[PET-OMat-S (machine-learned potential)] Au2B in No. 194: volume of the unit cell = 87.50 Å³, number of formula units Z = 2
[r2SCAN+rVV10] CH2O2F2·HF in No. 4: volume of the unit cell = 159.1 Å³, number of formula units Z = 2
[vdW-DF-cx] LuSI in No. 166: volume of the unit cell (hexagonal axes) = 527.2 Å³, number of atoms in the cell = 18
[GGA-PBEsol] Al5GaSb6 in No. 115: volume of the unit cell = 350.6 Å³, number of formula units Z = 1
[PET-OMat-S (machine-learned potential)] cubic MoNa2O4: volume of the unit cell (56 atoms) = 780.1 Å³, volume per atom = 13.93 Å³
[PET-MAD-S 1.6 (machine-learned potential)] AuCu3-type In3Y: volume of the unit cell = 98.15 Å³, number of atoms in the cell = 4
[PET-OMat-S (machine-learned potential)] Cu4InBi in F-43m: volume of the unit cell = 396.3 Å³, number of atoms in the cell = 24
[r2SCAN+rVV10] RhAgS2 in No. 11: volume of the unit cell = 152.5 Å³, number of formula units Z = 2, volume per atom = 19.06 Å³
[GGA-PBEsol] Ni2CaSr7S12 in No. 155: volume of the unit cell (hexagonal axes) = 1482 Å³, number of atoms in the cell = 66, volume per atom = 22.45 Å³
[GGA-PBEsol] Sc2Na2SeTe3 in No. 5: volume of the unit cell = 527.5 Å³, number of atoms in the cell = 16
[PET-OMat-S (machine-learned potential)] Sn2Cs2Cl3Br3 in No. 99: volume of the unit cell = 387.0 Å³, number of formula units Z = 1
[HSE] Co16ZnGe7O32 in No. 8: volume of the unit cell = 1157 Å³, number of formula units Z = 2
[r²SCAN] W4NbTa4 in No. 139: volume of the unit cell = 304.6 Å³, number of formula units Z = 2
[PET-MAD-S 1.6 (machine-learned potential)] RhRu2 in No. 15: volume of the unit cell = 162.9 Å³, number of atoms in the cell = 12, volume per atom = 13.58 Å³
[HSE] UGeTe in I4/mmm: volume of the unit cell (12 atoms) = 300.1 Å³
[GGA-PBEsol] SrCaHf2O6 in Fm-3m: volume of the unit cell = 543.1 Å³, number of formula units Z = 4
[PET-OMAD-S (machine-learned potential)] InGaAl2N4 in Pmm2: volume of the unit cell = 91.25 Å³, number of formula units Z = 1
[optPBE-vdW] PbK2O3 in No. 36: volume of the unit cell (24 atoms) = 461.5 Å³, volume per atom = 19.23 Å³
[MACE-MPA-0 (machine-learned potential)] AuAg2S2 in I4/mmm: volume of the unit cell (Z = 2) = 217.7 Å³
[rev-vdW-DF2] Pb4Se3Te in No. 99: volume of the unit cell (8 atoms) = 246.2 Å³, volume per atom = 30.77 Å³
[rVV10] orthorhombic alpha-CuSCN: volume of the unit cell (32 atoms) = 531.8 Å³
[r2SCAN+rVV10] Na7C18(BH4)3 in P3m1: volume of the unit cell (Z = 1) = 413.6 Å³
[GGA-PBEsol] Al4NAs2P in R3m: volume of the unit cell (hexagonal axes, Z = 3) = 453.0 Å³
[GGA-PBE] Ga3Ge2 in No. 166: volume of the unit cell (hexagonal axes, 15 atoms) = 288.2 Å³, volume per atom = 19.21 Å³
[r2SCAN+rVV10] GdOI in No. 166: volume of the unit cell (hexagonal axes) = 433.8 Å³, number of atoms in the cell = 18
[HSE12s] orthorhombic CuSrO2: volume of the unit cell (Z = 4) = 226.3 Å³, volume per atom = 14.14 Å³
[GGA-PBEsol] InHg2CuSe4 in No. 8: volume of the unit cell (Z = 2) = 420.7 Å³
[HSE12s+SOC] RuMo3 in No. 123: volume of the unit cell = 59.50 Å³, number of atoms in the cell = 4
[PET-OMat-S (machine-learned potential)] CoGe2 in No. 12: volume of the unit cell = 177.0 Å³, number of formula units Z = 4, volume per atom = 14.75 Å³
[GGA-PBEsol] BiAg2Sb in No. 187: volume of the unit cell (4 atoms) = 95.46 Å³
[PBE+D3(BJ)] Mo2Ta2Se5Te3 in No. 156: volume of the unit cell (12 atoms) = 263.5 Å³, volume per atom = 21.96 Å³
[GGA-PBEsol] Cu10Au3AgMg2 in No. 8: volume of the unit cell (Z = 2) = 445.6 Å³